Calculations on a self-trapped electron in NaBS2O8 (P2/c) with r²SCAN yield a hopping energy barrier E<sub>hop</sub> of 2.03 eV.